First-principles data

Crystal & Symmetry & observed & Functional & Remark & Result \\
\hline
MoTaHfSe6 & P-1, triclinic & - & r2SCAN+rVV10 & - & crystal density 7.42 g cm⁻³; ΔE vs. competing phases 47 meV atom⁻¹; cohesive energy 5.17 eV atom⁻¹ \\
amorphous Sb17Ge5Se55Te23 & - & - & r2SCAN+rVV10 & - & mass per unit volume 5.075 g cm⁻³; Young's modulus 17.861 GPa; average bond length 2.595 angstrom \\
Ca2SeTe & R3m, rhombohedral & - & r2SCAN & - & crystal density 4.013 g cm⁻³; average nearest-neighbour interatomic distance 3.048 angstrom; lattice parameter a 4.286 angstrom; unit-cell edge length c 22.38 angstrom; smallest separation between any calcium atom and another atom 2.992 angstrom \\
Hf4ScSr23O32 & Cmmm, orthorhombic & - & r2SCAN0 & - & crystal density 5.39 g cm⁻³ \\
Ag2InSb & R-3m, rhombohedral & - & r2SCAN & - & crystal density 8.381 g cm⁻³; average nearest-neighbour interatomic distance 2.912 angstrom; lattice parameter a 4.678 angstrom; unit-cell edge length c 14.18 angstrom; mean Ag-site bond distance (CN = 6) 2.955 angstrom \\
LaSi10 & P6_3/mmc, hexagonal & - & r2SCAN & - & crystal density 3.68 g cm⁻³ \\
amorphous Co64Nb14P22 & - & - & r2SCAN & a learned potential made the glass & volumetric mass density 8.10 g cm⁻³ \\
MnGeSe4 & P2/m & - & r2SCAN+rVV10 & - & crystal density 5.55 g cm⁻³ \\
Cu4Ag3F12 & I4/mmm, tetragonal & - & r2SCAN & - & crystal density 5.72 g cm⁻³ \\
VO(SO4) & P21/c & VO(SO4) (α, P4/n): density = 3.36 g/cm³ (powder, X-ray density) & r2SCAN & - & crystal density 3.46 g cm⁻³; ΔE vs. competing phases 24 meV atom⁻¹; cohesive energy 5.02 eV atom⁻¹ \\
In2Si2O7 & C2/m, monoclinic & density = 5112 kg/m³ & r2SCAN & - & crystal density 5.01 g cm⁻³; ΔE vs. competing phases -22 meV atom⁻¹; cohesive energy 5.58 eV atom⁻¹ \\
Ga2GeTe3 & R3m, rhombohedral & - & optB86b-vdW & - & crystal density 5.44 g cm⁻³; ΔE vs. competing phases 37 meV atom⁻¹ \\
amorphous Co68Nb16Si16 & - & - & r2SCAN & a learned potential made the glass & volumetric mass density 8.21 g cm⁻³ \\
Al2ZnSe4 & P-3m1, trigonal & Al2ZnSe4 (I-4): density = 4.37 g/cm³ (direct experimental density, not x-ray) & r2SCAN & - & crystal density 4.63 g cm⁻³; ΔE vs. competing phases 154 meV atom⁻¹; cohesive energy 3.52 eV atom⁻¹ \\
Ho2CTe & R-3m, rhombohedral & - & r2SCAN+rVV10 & - & crystal density 9.04 g cm⁻³; ΔE vs. competing phases 6 meV atom⁻¹; D(EF) 0.10 per eV per atom \\
Sr3P14 & P21/c & - & r2SCAN & - & crystal density 2.85 g cm⁻³; ΔE vs. competing phases 3 meV atom⁻¹; cohesive energy 3.67 eV atom⁻¹ \\